Within DFT (r2SCAN), cubic RbBH4 (F-43m) is found to have a conventional cell volume (24 atoms) of 333.1 Å³.
MnIrPtAu (Pmmm) was studied in DFT (r2SCAN), where its conventional cell volume equals 60.67 Å³ and its number of formula units Z equals 1.
Li2MgTi3O8 (P4332) was studied in DFT-PBEsol, where its conventional cell volume equals 585.2 Å³, its number of formula units Z equals 4 and its volume per atom equals 10.45 Å³.
ordered GaP0.5As0.5 (P-4m2) was studied in SevenNet-l3i5+D3(BJ) (machine-learned potential), where its conventional cell volume equals 171.0 Å³ and its number of atoms in the cell equals 8.
Fe2PtPdSiGe (P4mm) was studied in SevenNet-0 (machine-learned potential), where its conventional cell volume equals 79.74 Å³ and its number of atoms in the cell equals 6.
Ga2Mo3O12 (Pbcn) was studied in r2SCAN+U, where its conventional cell volume equals 1085 Å³ and its number of formula units Z equals 4.
Within DFT (r2SCAN), LiMgH3 (R-3) is found to have a conventional cell volume (hexagonal axes, 30 atoms) of 287.7 Å³.
PtB (P6_3/mmc) was studied in DFT (r2SCAN), where its conventional cell volume (Z = 2) equals 43.99 Å³.
Bi(BF4)F2 (P-1) was studied in r2SCAN+rVV10, where its conventional cell volume (16 atoms) equals 232.3 Å³.
NbZrCN (R3m) was studied in OFR2, where its conventional cell volume (hexagonal axes, Z = 3) equals 139.4 Å³.
Within DFT-PBE, WAs2 (P6_3/mmc) is found to have a conventional cell volume (6 atoms) of 117.9 Å³ and a volume per atom of 19.66 Å³.
BaSmCuO2(BO3) (P4bm) was studied in DFT (r2SCAN), where its conventional cell volume equals 224.6 Å³, its number of formula units Z equals 2 and its volume per atom equals 12.48 Å³.
Within HSEsol, MoHfTaC3 (Imm2) is found to have a conventional cell volume (Z = 2) of 131.2 Å³.
Al2B2N3As (P3m1) was studied in rev-vdW-DF2, where its conventional cell volume (Z = 1) equals 102.5 Å³.
AgCu (P4/nmm) was studied in DFT (r2SCAN), where its conventional cell volume equals 57.61 Å³, its number of atoms in the cell equals 4 and its volume per atom equals 14.40 Å³.
NaLaSiO4 (Pnma) was studied in DFT (r2SCAN), where its conventional cell volume equals 372.1 Å³ and its number of formula units Z equals 4.
Within rigid-ion Morse (force field), Zn4SnSiO8 (I-4) is found to have a conventional cell volume of 346.5 Å³ and a number of formula units Z of 2.
Ba2VO4 (I4/mmm) was studied in MACE-MPA-0 (machine-learned potential), where its conventional cell volume equals 221.4 Å³ and its number of atoms in the cell equals 14.
HfZrSe2Te2 (Pm) was studied in PBE+D3(BJ), where its conventional cell volume (6 atoms) equals 158.4 Å³.
AlB3P2Sb2 (Cmm2) was studied in r2SCAN-L, where its conventional cell volume equals 272.8 Å³, its number of atoms in the cell equals 16 and its volume per atom equals 17.05 Å³.
Within DFT-PBE, PbAs2O6 (P-31m) is found to have a conventional cell volume of 119.7 Å³, a number of formula units Z of 1 and a volume per atom of 13.30 Å³.
Within DFT-PBEsol, ScHfIr2 (I4/mmm) is found to have a conventional cell volume (8 atoms) of 133.2 Å³ and a volume per atom of 16.65 Å³.
ZrPdCuIn (F-43m) was studied in DFT (r2SCAN), where its conventional cell volume (16 atoms) equals 273.8 Å³.
Sc3NiGa3Si2 (P-62m) was studied in DFT (r2SCAN), where its conventional cell volume equals 145.8 Å³ and its number of formula units Z equals 1.
Within r2SCAN+rVV10, Hg3SbS4Cl (R3) is found to have a conventional cell volume (hexagonal axes) of 707.1 Å³, a number of atoms in the cell of 27 and a volume per atom of 26.19 Å³.
Within SOGGA11, Ti2InS (R3m) is found to have a conventional cell volume (hexagonal axes) of 223.4 Å³, a number of formula units Z of 3 and a volume per atom of 18.62 Å³.
Within DFT-PBEsol, BaTi4O9 (Pmmn) is found to have a conventional cell volume of 344.7 Å³ and a number of atoms in the cell of 28.
Sn4Ge3Si5 (Cm) was studied in AM05, where its conventional cell volume equals 662.4 Å³ and its number of atoms in the cell equals 24.
HgS (Cmc21) was studied in DFT (r2SCAN), where its conventional cell volume equals 208.5 Å³ and its number of atoms in the cell equals 8.
K3RbBeP2 (R3m) was studied in r2SCAN+D3(BJ)-ATM, where its conventional cell volume (hexagonal axes, Z = 3) equals 681.3 Å³.
Cs2Rh3Nb3Te12 (P1) was studied in r2SCAN+rVV10, where its conventional cell volume equals 696.0 Å³, its number of formula units Z equals 1 and its volume per atom equals 34.80 Å³.
Sc4Au4Cu3Ag (I4mm) was studied in HISS, where its conventional cell volume (24 atoms) equals 413.3 Å³.